Compound, Space group, Case, Theory, Remark, Result
NbNi, "P4/mmm, tetragonal", -, HISS, -, lowest zone-centre optic mode frequency (negative when imaginary) 185.9 cm-1
CoAl3, "P6_3/mmc, hexagonal", "(0001) slab, 11.2 Å film", HSE06, doubtful: it includes the strain energy of another functional's geometry, surface formation energy 1.81 J/m^2
Ca2Ga3Ge, "Cm, monoclinic", -, r²SCAN, -, Fermi-level DOS projected onto Ca 3d orbitals (per eV per Ca atom) 0.34; Fermi-level DOS projected onto Ga 4s orbitals (per eV per Ga atom) 0.065; Fermi-level DOS projected onto Ga 4p orbitals (per eV per Ga atom) 0.24; Fermi-level DOS projected onto Ge 4s orbitals (per eV per Ge atom) 0.065; Fermi-level DOS projected onto Ge 4p orbitals (per eV per Ge atom) 0.25
Ba6RhPd2Ag, "R3, rhombohedral", -, r²SCAN, "metallic, and in good metals electrons carry most of the heat", Pugh ratio (K/G) 2.21; longitudinal elastic wave velocity (vl) 2.43 km/s; vt 1.29 km/s; Debye velocity 1.44 km/s; Debye temperature θD 126 K; amorphous limit of the lattice thermal conductivity 0.24 W/m·K
LuAgSe2, "P2_12_12_1, orthorhombic", -, "AMSET without the carriers' screening of phonons (r2SCAN's bands fitted to HSE06's, with spin-orbit coupling)", -, "polar optical phonon (POP) fraction of intrinsic hole scattering at 600 K 99 %; ratio of the maximum p-type power factor along the best axis to the worst-axis power factor at the same carrier concentration (AMSET, 600 K) 3.4; p-type PF_max (AMSET, best axis, 600 K) 4.2 μW/(cm K²); AMSET electrical conductivity at 600 K for a hole concentration of 10¹⁹ cm⁻³ 16 S/cm; μp from AMSET at 600 K and 10¹⁹ holes/cm³ 10 cm²/(V s)"
Cu2Al2Te3S, "C2, monoclinic", (11-1) slab, r2SCAN+rVV10, -, surface formation energy 0.54 J/m^2
Ba2CaAl2P4, C2/m, "Ba vacancy, in the growth that favours it most", r2SCAN+rVV10 with HSE06 band edges, further charges may be stable, energy of defect formation with the Fermi level at the gap centre 1.74 eV
La2TiP2N6, "R-3m, rhombohedral", -, r²SCAN, -, main component Vzz of the EFG tensor at La 14.1 ×10²¹ V/m²; EFG asymmetry (La) 0.00; magnitude of CQ(La) 70.1 MHz; La NQR frequency ν_NQR (highest line) 15.0 MHz; main component Vzz of the EFG tensor at Ti 0.117 ×10²¹ V/m²; EFG asymmetry (Ti) 0.00
LiAgGa2Te4, "I-4, tetragonal", -, Hartree-Fock, without LO-TO splitting, maximum zone-center phonon frequency (no LO-TO splitting) 260 cm-1
Li2CuP4O12, "P-1, triclinic", -, r²SCAN, -, effective DOS Nv (T = 300 K) 2.9e+20 cm^-3; energy offset ΔE to the next same-spin valence band 0.58 eV; energy spacing ΔE between the α- and β-spin valence-band tops 0.43 eV
Na2Mo3Te3O16, "C2, monoclinic", -, r²SCAN, -, energy offset between the first and second valence bands 0.50 eV
CsAgZnCl5, "C2/c, monoclinic", -, r2SCAN+rVV10, -, main component Vzz of the EFG tensor at Cs 4.55 ×10²¹ V/m²; EFG asymmetry (Cs) 0.13; magnitude of CQ(Cs) 0.378 MHz; Cs NQR frequency ν_NQR (highest line) 0.081 MHz; main component Vzz of the EFG tensor at Ag -5.53 ×10²¹ V/m²; EFG asymmetry (Ag) 0.49